Within r2SCAN + SOC, n-type carriers in MgTiIrGa (F-43m) (remark: The undoped crystal's own electrons and holes change the coefficient by 10 μV/K or more up to 10¹⁹ per cm³ at 900 K, and the second set's often at heavier doping and lower temperature too. Those values hang on the gap, and on giving electrons and holes the same relaxation time. HSE06 gives these bands a gap of 1.49 eV) is found to have a Seebeck coefficient at 900 K (doping 1e+18 per cm³) of -75 μV/K, a Seebeck coefficient at 900 K (doping 1e+19 per cm³) of -673 μV/K, a Seebeck coefficient at 900 K (doping 1e+20 per cm³) of -510 μV/K and a Seebeck coefficient at 900 K (doping 1e+21 per cm³) of -314 μV/K.

Holes in Bi2Cu2O2TeSe (P4mm) was studied in HSE06 + SOC, where its Seebeck coefficient at 900 K (doping 1e+18 per cm³) equals -14 μV/K, its Seebeck coefficient at 900 K (doping 1e+19 per cm³) equals 33 μV/K, its Seebeck coefficient at 900 K (doping 1e+20 per cm³) equals 248 μV/K and its Seebeck coefficient at 900 K (doping 1e+21 per cm³) equals 128 μV/K.